First-principles data

Crystal, Space group, Method, Birefringence δ, Refractive index n
rhombohedral CaMgS4Sn2, R-3m, "r²SCAN, of the electrons alone, at long wavelengths", 0.041, 2.872
trigonal Ga5La3O14Sn, P3, "r²SCAN, of the electrons alone, at long wavelengths", 0.015, 1.949
thortveitite-type cadmium pyrovanadate, -, "r²SCANh, of the electrons alone, at long wavelengths", 0.036, 2.006
monoclinic Ba2BiO6Ta, C2/m, "r²SCAN0, of the electrons alone, at long wavelengths", 0.014, 2.143
LaZn3AlTi3O12, R-3, "HSE06, of the electrons alone, at long wavelengths", 0.029, 2.254
orthorhombic Cu2O3Sr, Cmmm, "HSE06, on the structure from r²SCAN+U, of the electrons alone, at long wavelengths", 0.593, 2.146